Simulation summary

tetragonal perovskite PTO, Co$_{\mathrm{Ti}}$
functional: r2SCAN with HSE06 band edges
emission bandwidth at room temperature for hole capture by a center of charge -2: 0.59 eV

tetragonal lithium scandate (LiScO$_2$) in I4$_1$/amd, V$_{\mathrm{Sc}}$
functional: r2SCAN with HSE06 band edges
remark: further charges may be stable
emission bandwidth at room temperature for electron capture by a center of charge -2: 0.75 eV

monoclinic lithium orthoniobate (Li$_3$NbO$_4$) in P2/c, Cl$_{\mathrm{O}}$, 4g (0.26, 0.14, 0.02)
functional: r2SCAN with HSE06 band edges
remark: further charges may be stable
emission bandwidth at room temperature for hole capture by a center of charge 0: 0.72 eV

tetragonal lithium metaborate, Si$_{\mathrm{B}}$
functional: r2SCAN with HSE06 band edges
emission bandwidth at room temperature for hole capture by a center of charge 0: 1.21 eV

cubic strontium nitride fluoride (Sr$_2$NF) in Fd$\bar{3}$m, F$_{\mathrm{i}}$
functional: r2SCAN with HSE06 band edges
remark: further charges may be stable
emission bandwidth at room temperature for electron capture by a center of charge 0: 0.45 eV

rhombohedral magnesium orthovanadate (Mg$_3$V$_2$O$_8$) in R$\bar{3}$m, H$_{\mathrm{i}}$
functional: r2SCAN with HSE06 band edges
emission bandwidth at room temperature for hole capture by a center of charge 0: 0.73 eV

double perovskite Sr$_2$ScSbO$_6$ in P2$_1$/c, F$_{\mathrm{O}}$, atomic position 4e: 0.2, 0.01, 0.26
functional: r2SCAN with HSE06 band edges
emission bandwidth at room temperature for hole capture by a center of charge -1: 0.77 eV

zircon-type cerium(IV) silicate, O$_{\mathrm{i}}$
functional: r2SCAN with HSE06 band edges
emission bandwidth at room temperature for electron capture by a center of charge +1: 0.64 eV

monoclinic SrCuInS$_3$ in P2$_1$/m, vanadium substituting for Cu
functional: r2SCAN with HSE06 band edges
emission bandwidth at room temperature for hole capture by a center of charge +1: 0.37 eV

orthorhombic Ba$_2$CaF$_6$ in Immm, Li$_{\mathrm{Ca}}$
functional: r2SCAN with HSE06 band edges
remark: further charges may be stable
emission bandwidth at room temperature for electron capture by a center of charge 0: 1.01 eV

bromellite (beryllium oxide), V$_{\mathrm{Be}}$
functional: r2SCAN with HSE06 band edges
remark: further charges may be stable
emission bandwidth at room temperature for electron capture by a center of charge -1: 0.91 eV

monoclinic ordered Sr$_{0.75}$Ca$_{0.25}$HfO$_3$ in Pm, V$_{\mathrm{Sr}}$, crystallographic site 1b, atomic coordinates (0.5, 0.5, 0.44)
functional: r2SCAN with HSE06 band edges
emission bandwidth at room temperature for electron capture by a center of charge -1: 0.67 eV